Within a learned potential, harmonic, on a structure that the potential relaxed and DFT didn't, Na₅Mn₂AlF₁₂ in P2₁/c is found to have a vibrational entropy at 298 K by a learned potential of 502 J/(mol K).